Computed values

Compound, Symmetry, Functional, Result
NaAgCdSe2, "P3m1, No. 156", WC, cell volume V 117.5 Å³; number of formula units Z 1
Ga3AlN4, "Pm, No. 6", DFT-LDA, cell volume V 87.04 Å³; number of formula units Z 1
ZrIr, Pm-3m, PBE+D3, cell volume V 35.04 Å³; number of formula units Z 1
Na2C2O4, P21/c, r2SCAN+rVV10, cell volume V (Z = 2) 181.9 Å³